Computed values

r2SCAN run on monoclinic Cu2Pd2Ta (C2/m) (remark: metallic, and in good metals electrons carry most of the heat) finished: ratio of bulk to shear moduli (K/G) = 2.80, longitudinal sound velocity v_L = 4.90 km s⁻¹, shear wave velocity = 2.41 km s⁻¹, average elastic wave velocity v_m = 2.71 km s⁻¹, Debye characteristic temperature = 334 K, minimum lattice thermal conductivity = 0.93 W m⁻¹ K⁻¹
r2SCAN run on monoclinic Al2Ca3Ni4 (C2/m) finished: elastic stiffness C44 = 36.3 GPa, elastic stiffness C55 = 21.3 GPa, elastic stiffness C66 = 24.9 GPa, elastic stiffness C15 = -4.0 GPa, elastic stiffness C25 = 4.8 GPa, elastic stiffness C35 = 4.7 GPa
r2SCAN+rVV10 run on monoclinic Fr2PbS3 (C2/m) finished: volume per atom = 38 Å³/atom
r2SCAN run on hexagonal PrPt5 (P6/mmm) (remark: 4f moments left out) finished: net spin moment = 0.0 Bohr magnetons per atom